With r²SCAN+U+rVV10, we obtain for Na2TlTiBr6 [P1] a θCW of 0.74 K.